Computed values

crystal & space group & functional & net moment [μB/atom] \\
\hline
CdGa2SnAs4 & I-42m & r2SCAN & 0.0 \\